Simulation summary

r²SCAN gives Na2EuScO4 (sodium europium scandium oxide) in R-3m a V/N of 13.1 Å3/atom.